At the r2SCAN level, Co12Zn2P7 [P-6] shows a volume of the unit cell (21 atoms) of 232.5 Å³ and a volume per atom of 11.07 Å³.
According to r2SCAN, Li3Ni2Ga3O8 [R-3m] has a volume of the unit cell (hexagonal axes, 48 atoms) of 424.8 Å³.
At the HSE06 level, SrPdP [Amm2] shows a volume of the unit cell of 132.2 Å³, a number of formula units Z of 2 and a volume per atom of 22.03 Å³.
At the mBEEF level, LuInAl$_2$O$_6$ [P$\bar{3}$m1] shows a volume of the unit cell (Z = 1) of 111.2 Å³.
According to r²SCAN+rVV10, Ba$_2$CeN$_2$ [P4/nmm] has a volume of the unit cell (10 atoms) of 274.1 Å³.
According to r2SCAN, NaAcPb2Se2S2 [Imm2] has a volume of the unit cell (Z = 2) of 453.0 Å³.
At the r²SCAN+U level, MnPdPt$_2$O$_6$ [P1] shows a volume of the unit cell (10 atoms) of 118.4 Å³ and a volume per atom of 11.84 Å³.
According to r2SCAN, MgCdZn$_2$S$_4$ [I$\bar{4}$2m] has a volume of the unit cell of 346.9 Å³, a number of formula units Z of 2 and a volume per atom of 21.68 Å³.